{"formula": "Pd2In3", "sg": "P-3m1", "xc": "HISS", "wavenumber of the lowest-lying optical phonon at the Brillouin zone centre (negative if imaginary) [cm⁻¹]": 89.68}
{"formula": "SAt", "sg": "P-1", "case": "on the lattice of SeAt", "xc": "rVV10", "wavenumber of the lowest-lying optical phonon at the Brillouin zone centre (negative if imaginary) [cm⁻¹]": -44.81}
{"formula": "TiZrV2Si2", "sg": "I4mm", "xc": "GGA-PBEsol", "wavenumber of the lowest-lying optical phonon at the Brillouin zone centre (negative if imaginary) [cm⁻¹]": 160.3}
{"formula": "MgPb2Sn2Se5", "sg": "Imm2", "xc": "MACE-MPA-0 (machine-learned potential)", "wavenumber of the lowest-lying optical phonon at the Brillouin zone centre (negative if imaginary) [cm⁻¹]": -76.46}
{"formula": "Li2CaI4", "sg": "Cmmm", "xc": "r2SCAN+D3(BJ)", "wavenumber of the lowest-lying optical phonon at the Brillouin zone centre (negative if imaginary) [cm⁻¹]": 39.85, "orientationally averaged electronic relative permittivity εr,∞": 3.745, "long-wavelength refractive index n∞ averaged over polarisation directions": 1.935}
{"formula": "Pt2Cu2Al", "sg": "I4/mmm", "case": "on the lattice of Co2Cu2Al", "xc": "r²SCAN", "remark": "doubtful: it relaxed to a cell whose proportions differ from the given one's by over 8%", "wavenumber of the lowest-lying optical phonon at the Brillouin zone centre (negative if imaginary) [cm⁻¹]": 98.96}
{"formula": "K2Sn2PSb", "sg": "P3m1", "case": "on the lattice of Rb2Sn2PSb", "xc": "MACE-MPA-0 (machine-learned potential)", "wavenumber of the lowest-lying optical phonon at the Brillouin zone centre (negative if imaginary) [cm⁻¹]": 22.89}
{"formula": "LaNiAl4Ge2", "sg": "R-3m", "case": "+2% biaxial strain in the (0001) plane", "xc": "GGA-PBEsol", "wavenumber of the lowest-lying optical phonon at the Brillouin zone centre (negative if imaginary) [cm⁻¹]": 72.03}
{"formula": "MgHgSn2P4", "sg": "I-4", "case": "-1.6% uniaxial strain along [001]", "xc": "GGA-PBEsol", "wavenumber of the lowest-lying optical phonon at the Brillouin zone centre (negative if imaginary) [cm⁻¹]": 49.58}
{"formula": "Cd3Hg2Zn3S8", "sg": "P3m1", "xc": "Stillinger-Weber (force field)", "wavenumber of the lowest-lying optical phonon at the Brillouin zone centre (negative if imaginary) [cm⁻¹]": 26.36}
{"formula": "Ag7Sn", "sg": "Fm-3m", "case": "+1.5% biaxial strain in the (111) plane", "xc": "HSE12s", "wavenumber of the lowest-lying optical phonon at the Brillouin zone centre (negative if imaginary) [cm⁻¹]": 57.27}
{"formula": "tetragonal barium molybdate", "case": "+1.5% biaxial strain in the (001) plane, other dimensions held", "xc": "r²SCAN", "wavenumber of the lowest-lying optical phonon at the Brillouin zone centre (negative if imaginary) [cm⁻¹]": 78.75, "orientationally averaged electronic relative permittivity εr,∞": 3.309, "long-wavelength refractive index n∞ averaged over polarisation directions": 1.819, "birefringence n∥ − n⊥ relative to the optic axis": -0.008}
{"formula": "SrScZn4", "sg": "Pmmm", "xc": "r²SCAN", "wavenumber of the lowest-lying optical phonon at the Brillouin zone centre (negative if imaginary) [cm⁻¹]": 85.95}
{"formula": "TiIr5P", "sg": "P4/mmm", "case": "on the lattice of TiPt5P", "xc": "HISS", "wavenumber of the lowest-lying optical phonon at the Brillouin zone centre (negative if imaginary) [cm⁻¹]": 92.14}
{"formula": "SrMgSF2", "sg": "P4mm", "xc": "GGA-PBEsol", "wavenumber of the lowest-lying optical phonon at the Brillouin zone centre (negative if imaginary) [cm⁻¹]": 130.5, "mean phonon thermal conductivity κph at a temperature of 300 K [W/m·K]": 6.811, "basal-plane (⊥ c) lattice thermal conductivity at T = 300 K [W/m·K]": 7.468, "lattice thermal conductivity parallel to c (300 K) [W/m·K]": 5.497, "orientation-averaged phonon thermal conductivity at 300 K for isotopically pure material [W/m·K]": 6.848, "orientationally averaged electronic relative permittivity εr,∞": 3.315}
{"formula": "A15 Ta3Sb", "xc": "HSE", "wavenumber of the lowest-lying optical phonon at the Brillouin zone centre (negative if imaginary) [cm⁻¹]": 90.83}
{"formula": "Ga2Si2O7", "sg": "Fd-3m", "case": "on the lattice of In2Si2O7", "xc": "HSE", "wavenumber of the lowest-lying optical phonon at the Brillouin zone centre (negative if imaginary) [cm⁻¹]": -162.0}
{"formula": "Y2PtGa3", "sg": "Cm", "xc": "PET-OMAD-S (machine-learned potential)", "wavenumber of the lowest-lying optical phonon at the Brillouin zone centre (negative if imaginary) [cm⁻¹]": 71.86}
{"formula": "hafnium monosulfide", "sg": "P63/mmc", "xc": "GGA-PBEsol", "wavenumber of the lowest-lying optical phonon at the Brillouin zone centre (negative if imaginary) [cm⁻¹]": 126.3}
{"formula": "elpasolite Cs2KScCl6", "xc": "GGA-PBEsol", "wavenumber of the lowest-lying optical phonon at the Brillouin zone centre (negative if imaginary) [cm⁻¹]": -34.39, "orientationally averaged electronic relative permittivity εr,∞": 2.826, "long-wavelength refractive index n∞ averaged over polarisation directions": 1.681, "birefringence n∥ − n⊥ relative to the optic axis": 0.000}
{"formula": "SrCaLa2Cu", "sg": "P4/mmm", "xc": "MACE-MPA-0 (machine-learned potential)", "wavenumber of the lowest-lying optical phonon at the Brillouin zone centre (negative if imaginary) [cm⁻¹]": 27.10}
{"formula": "CsNdO2", "sg": "R-3m", "case": "at 2 GPa", "xc": "vdW-DF2", "wavenumber of the lowest-lying optical phonon at the Brillouin zone centre (negative if imaginary) [cm⁻¹]": 50.02}
{"formula": "Li3NbO4", "sg": "I-42m", "xc": "GGA-PBEsol", "wavenumber of the lowest-lying optical phonon at the Brillouin zone centre (negative if imaginary) [cm⁻¹]": 245.5, "orientationally averaged electronic relative permittivity εr,∞": 3.230, "long-wavelength refractive index n∞ averaged over polarisation directions": 1.797, "birefringence n∥ − n⊥ relative to the optic axis": -0.013}
{"formula": "Hf4ZrS5Se5", "sg": "P3m1", "xc": "SevenNet-0+D3(BJ) (machine-learned potential)", "wavenumber of the lowest-lying optical phonon at the Brillouin zone centre (negative if imaginary) [cm⁻¹]": 14.53}
{"formula": "MgZn2O3", "sg": "P31m", "xc": "GGA-PBEsol", "wavenumber of the lowest-lying optical phonon at the Brillouin zone centre (negative if imaginary) [cm⁻¹]": 107.1, "mean phonon thermal conductivity κph at a temperature of 300 K [W/m·K]": 26.14, "basal-plane (⊥ c) lattice thermal conductivity at T = 300 K [W/m·K]": 25.17, "lattice thermal conductivity parallel to c (300 K) [W/m·K]": 28.09, "orientation-averaged phonon thermal conductivity at 300 K for isotopically pure material [W/m·K]": 27.96}
{"formula": "Pb2V3O8", "sg": "C2/m", "xc": "SevenNet-l3i5 (machine-learned potential)", "wavenumber of the lowest-lying optical phonon at the Brillouin zone centre (negative if imaginary) [cm⁻¹]": 61.18}
{"formula": "CsRbZn2Sb2", "sg": "P-3m1", "xc": "PET-OMat-S (machine-learned potential)", "wavenumber of the lowest-lying optical phonon at the Brillouin zone centre (negative if imaginary) [cm⁻¹]": 33.21, "mean phonon thermal conductivity κph at a temperature of 300 K [W/m·K]": 1.699, "basal-plane (⊥ c) lattice thermal conductivity at T = 300 K [W/m·K]": 2.245, "lattice thermal conductivity parallel to c (300 K) [W/m·K]": 0.606, "orientation-averaged phonon thermal conductivity at 300 K for isotopically pure material [W/m·K]": 1.727}
{"formula": "V2GeN", "sg": "P63/mmc", "xc": "r²SCAN", "wavenumber of the lowest-lying optical phonon at the Brillouin zone centre (negative if imaginary) [cm⁻¹]": 107.0}
{"formula": "Mg3Ge2ZnO6", "sg": "Pm", "case": "on the lattice of Mg3Sn2ZnO6", "xc": "rVV10", "wavenumber of the lowest-lying optical phonon at the Brillouin zone centre (negative if imaginary) [cm⁻¹]": -215.0}
{"formula": "IrRhZnSn", "sg": "F-43m", "xc": "GGA-PBEsol", "wavenumber of the lowest-lying optical phonon at the Brillouin zone centre (negative if imaginary) [cm⁻¹]": 130.6}
{"formula": "Sr2NiAl2Ga", "sg": "P-6m2", "xc": "MACE-MPA-0 (machine-learned potential)", "wavenumber of the lowest-lying optical phonon at the Brillouin zone centre (negative if imaginary) [cm⁻¹]": 74.90}
{"formula": "C40 molybdenum disilicide", "case": "+5.4% shear strain between [1-100] and [0001]", "xc": "GGA-PBEsol", "wavenumber of the lowest-lying optical phonon at the Brillouin zone centre (negative if imaginary) [cm⁻¹]": 192.0}